Nd2NiO4 (space group I4/mmm) by r²SCAN → Néel temperature T$_N$ with the 4f magnetic moments neglected 278 K, magnetic ordering temperature in the mean-field approximation with 4f moments omitted 624 K, Weiss temperature neglecting the 4f magnetic moments -560 K, magnon bandwidth W 187 meV, maximum magnon velocity 77 km/s